DFT results

r2SCAN run on NaEuIrH₆ (F4̄3m, no. 216) finished: magnetic moment at the Eu site = 6.75 Bohr magnetons
r2SCAN+U run on Li2AgUCl8 (P-1) finished: magnetic moment at the U site = 1.13 Bohr magnetons
r2SCAN run on Ca2CmSbO6 (Pc) finished: Cm local moment m_Cm = 6.38 Bohr magnetons
r2SCAN run on GdSiBO₅ (P3₁, no. 144) finished: magnetic moment at the Gd site = 6.88 Bohr magnetons
r2SCAN run on La₄InGe (P2₁/m, no. 11) finished: magnetic moment at the Ge site = -0.03 Bohr magnetons
r2SCAN+rVV10 run on Rb2MgU2S6 (C2/m) finished: magnetic moment at the U site = 1.92 Bohr magnetons
r2SCAN run on YCrNpO₆ (P3̄1c, no. 163) finished: magnetic moment at the Cr site = 2.31 Bohr magnetons, magnetic moment at the Np site = 1.18 Bohr magnetons, magnetic moment at the O site = -0.04 Bohr magnetons
r2SCAN run on Ce₃Os (Pnma, no. 62) finished: magnetic moment at the Os site = -0.12 Bohr magnetons
r2SCAN run on Sc₄ZrPd₅ (P4/mmm, no. 123) finished: magnetic moment at the Zr site = 0.36 Bohr magnetons
r2SCAN+U run on RbNaNpF₆ (P3̄1c, no. 163) finished: magnetic moment at the Np site = 2.58 Bohr magnetons
r2SCAN+U run on KPu₂F₈ (C2/m, no. 12) finished: magnetic moment at the Pu site = 4.02 Bohr magnetons
r2SCAN+U run on RbTlNpBr₆ (P3̄1c, no. 163) finished: magnetic moment at the Np site = 2.99 Bohr magnetons